First-principles data

Sc2GeSe (R-3m) / r²SCAN / ε2^inter(0.5 eV) 11 / ε2^inter(0.75 eV) 15 / ε2^inter(1 eV) 13 / ε2^inter(1.25 eV) 17 / ε2^inter(1.5 eV) 17 / ε2^inter(2 eV) 14
TaNb2Zn (P4/mmm) / r²SCAN / ε2^inter(0.5 eV) 54 / ε2^inter(0.75 eV) 51 / ε2^inter(1 eV) 46 / ε2^inter(1.25 eV) 46 / ε2^inter(1.5 eV) 39 / ε2^inter(2 eV) 24
Mg5Ga2Bi (I4/mcm) / r²SCAN / ε2^inter(3 eV) 17 / ε2^inter(5 eV) 3.6
Sr2RhPdZn (Imm2) / r²SCAN / ε2^inter(0.5 eV) 32 / ε2^inter(0.75 eV) 27 / ε2^inter(1 eV) 19 / ε2^inter(1.25 eV) 16 / ε2^inter(1.5 eV) 16 / ε2^inter(2 eV) 12
Ta3Mo2Ir (Cmmm) / r²SCAN / ε2^inter(3 eV) 18 / ε2^inter(5 eV) 15
PdAu2Zn (P4/mmm) / r²SCAN / ε2^inter(3 eV) 13 / ε2^inter(5 eV) 5.2
BaPdZrS3 (P21/m) / r²SCAN / ε2^inter(0.5 eV) 0.28 / ε2^inter(0.75 eV) 0.42 / ε2^inter(1 eV) 1.1 / ε2^inter(1.25 eV) 1.3 / ε2^inter(1.5 eV) 1.8 / ε2^inter(2 eV) 3.8
Ru3GaAl2 (Cmmm) / r²SCAN / ε2^inter(0.5 eV) 35 / ε2^inter(0.75 eV) 11 / ε2^inter(1 eV) 5.7 / ε2^inter(1.25 eV) 3.1 / ε2^inter(1.5 eV) 1.8 / ε2^inter(2 eV) 2.6
ScZr5 (Cmmm) / r²SCAN / ε2^inter(0.5 eV) 67 / ε2^inter(0.75 eV) 43 / ε2^inter(1 eV) 41 / ε2^inter(1.25 eV) 31 / ε2^inter(1.5 eV) 25 / ε2^inter(2 eV) 17
fcc platinum / r²SCAN / ε2^inter(0.5 eV) 99 / ε2^inter(0.75 eV) 66 / ε2^inter(1 eV) 48 / ε2^inter(1.25 eV) 38 / ε2^inter(1.5 eV) 30 / ε2^inter(2 eV) 20
SbAsP2 (R3m) / r2SCAN+rVV10 / ε2^inter(0.5 eV) 8.7 / ε2^inter(0.75 eV) 15 / ε2^inter(1 eV) 15 / ε2^inter(1.25 eV) 23 / ε2^inter(1.5 eV) 19 / ε2^inter(2 eV) 22
ScTiRh4Al2 (P4/mmm) / r²SCAN / ε2^inter(3 eV) 18 / ε2^inter(5 eV) 12
CaLaCuAg (F-43m) / r²SCAN / ε2^inter(3 eV) 7.3 / ε2^inter(5 eV) 7.7
Ag5ZnSn (P4/mmm) / r²SCAN / ε2^inter(0.5 eV) 70 / ε2^inter(0.75 eV) 39 / ε2^inter(1 eV) 19 / ε2^inter(1.25 eV) 13 / ε2^inter(1.5 eV) 9.0 / ε2^inter(2 eV) 5.6
Pt5GaP (P4/mmm) / r²SCAN / ε2^inter(3 eV) 16 / ε2^inter(5 eV) 7.5
Pd3Ag2Se2 (C2/m) / r²SCAN / ε2^inter(0.5 eV) 55 / ε2^inter(0.75 eV) 38 / ε2^inter(1 eV) 32 / ε2^inter(1.25 eV) 26 / ε2^inter(1.5 eV) 20 / ε2^inter(2 eV) 13
W2MoAl (Ama2) / r²SCAN / ε2^inter(3 eV) 23 / ε2^inter(5 eV) 17
Y2NS (R3m) / r²SCAN / ε2^inter(3 eV) 3.0 / ε2^inter(5 eV) 7.8
Sc2Ti3Zn2 (R3m) / r²SCAN / ε2^inter(0.5 eV) 57 / ε2^inter(0.75 eV) 52 / ε2^inter(1 eV) 37 / ε2^inter(1.25 eV) 29 / ε2^inter(1.5 eV) 29 / ε2^inter(2 eV) 21
CaLaNiSi (R3m) / r2SCAN+rVV10 / ε2^inter(0.5 eV) 57 / ε2^inter(0.75 eV) 58 / ε2^inter(1 eV) 26 / ε2^inter(1.25 eV) 29 / ε2^inter(1.5 eV) 13 / ε2^inter(2 eV) 10
Ti2Nb8Mo (C2/m) / r²SCAN / ε2^inter(0.5 eV) 195 / ε2^inter(0.75 eV) 76 / ε2^inter(1 eV) 36 / ε2^inter(1.25 eV) 24 / ε2^inter(1.5 eV) 19 / ε2^inter(2 eV) 19
Pd3Pt4In (I4/mmm) / r²SCAN / ε2^inter(0.5 eV) 115 / ε2^inter(0.75 eV) 66 / ε2^inter(1 eV) 57 / ε2^inter(1.25 eV) 43 / ε2^inter(1.5 eV) 35 / ε2^inter(2 eV) 22
Zr4InSi (P4/mcc) / r²SCAN / ε2^inter(3 eV) 12 / ε2^inter(5 eV) 9.5
SrPd5Sb2 (Immm) / r²SCAN / ε2^inter(0.5 eV) 73 / ε2^inter(0.75 eV) 37 / ε2^inter(1 eV) 26 / ε2^inter(1.25 eV) 19 / ε2^inter(1.5 eV) 17 / ε2^inter(2 eV) 13
TiNiPdAu (I-4m2) / r²SCAN / ε2^inter(0.5 eV) 2.1 / ε2^inter(0.75 eV) 8.3 / ε2^inter(1 eV) 19 / ε2^inter(1.25 eV) 32 / ε2^inter(1.5 eV) 31 / ε2^inter(2 eV) 28
Mg3Ga11 (Immm) / r²SCAN / ε2^inter(3 eV) 13 / ε2^inter(5 eV) 2.3
YbGa (Pm-3m) / r²SCAN / ε2^inter(3 eV) 18 / ε2^inter(5 eV) 4.1
MnCo2GaC (P4/mmm) / r²SCAN / ε2^inter(0.5 eV) 45 / ε2^inter(0.75 eV) 32 / ε2^inter(1 eV) 25 / ε2^inter(1.25 eV) 23 / ε2^inter(1.5 eV) 19 / ε2^inter(2 eV) 18
BaScZn4 (P6/mmm) / r²SCAN / ε2^inter(3 eV) 11 / ε2^inter(5 eV) 6.8
SrCa5Ga6 (Cmmm) / r²SCAN / ε2^inter(0.5 eV) 56 / ε2^inter(0.75 eV) 26 / ε2^inter(1 eV) 17 / ε2^inter(1.25 eV) 19 / ε2^inter(1.5 eV) 19 / ε2^inter(2 eV) 10
Ru3PtAl4 (Pmmm) / r²SCAN / ε2^inter(0.5 eV) 54 / ε2^inter(0.75 eV) 34 / ε2^inter(1 eV) 16 / ε2^inter(1.25 eV) 8.9 / ε2^inter(1.5 eV) 6.7 / ε2^inter(2 eV) 9.4
ytterbium oxide selenide (P-3m1) / r²SCAN / ε2^inter(0.5 eV) 12 / ε2^inter(0.75 eV) 3.1 / ε2^inter(1 eV) 3.3 / ε2^inter(1.25 eV) 2.3 / ε2^inter(1.5 eV) 1.2 / ε2^inter(2 eV) 1.1